Simulation summary

Calculations on the (100) facet of tetragonal BaAl<sub>2</sub>H<sub>8</sub> [P4/mnc] with r2SCAN yield a surface energy γ of 0.17 J/m².

Calculations on V<sub>Ca</sub> in post-titanite CaGe<sub>2</sub>O<sub>5</sub> (in the growth limit that most favours this defect) with r2SCAN with HSE06 band edges yield an E<sub>form</sub> at the VBM (q = +3) of 0.87 eV, an E<sub>form</sub> at the VBM (q = +2) of 2.08 eV, an E<sub>form</sub> at the VBM (q = +1) of 3.45 eV, an E<sub>form</sub> at the VBM (q = 0) of 5.10 eV and an E<sub>form</sub> at the VBM (q = -1) of 6.16 eV.